Simulation summary

AuAlSe2 in R-3m, #166; rev-vdW-DF2; cell volume (hexagonal axes, Z = 3): 281.1 Å³
NaLa2RuO6 in P21/c, #14; r2SCAN; cell volume: 266.4 Å³; number of formula units Z: 2
ScNi3Ga2 in P63/mmc; r2SCAN; cell volume (12 atoms): 160.8 Å³
CuCr2O4 in I41/amd; HSE06; cell volume (28 atoms): 282.2 Å³
Ga3AlO6 in P2/m, #10; r2SCAN; cell volume: 406.8 Å³; number of atoms in the cell: 40
CaAcZnGa in F-43m, #216; r2SCAN; cell volume (16 atoms): 441.8 Å³
HfZrTiGeO8 in I-4, #82; MACE-MPA-0 (machine-learned potential); cell volume: 261.6 Å³; number of formula units Z: 2; volume per atom: 10.90 Å³
Mg4SnZnO6 in P2/m; SevenNet-l3i5 (machine-learned potential); cell volume (Z = 1): 131.9 Å³
Eu2MgMoO6 in C2/m, #12; r2SCAN; cell volume (Z = 2): 241.6 Å³
GaGeTe in R-3m, #166; PBE+D3(BJ); cell volume (hexagonal axes, Z = 6): 496.3 Å³
NiSnSbO6 in C2/c; r²SCAN+U; cell volume (36 atoms): 414.0 Å³; volume per atom: 11.50 Å³
K2NaP in F-43m, #216; LDA; cell volume (16 atoms): 394.8 Å³